First-principles data

Within MACE-MPA-0 (machine-learned potential), Ca4Al2Ge2AsP (Pm, no. 6) is found to have a lowest optical phonon at the zone centre (negative if imaginary) of 58.27 cm⁻¹.
Within MACE-MPA-0 (machine-learned potential), GaAl3P2Bi2 (R3m, no. 160) ((0001) biaxial strain, ε∥ = +1.5%, ε⊥ = 0) is found to have a lowest optical phonon at the zone centre (negative if imaginary) of 35.00 cm⁻¹.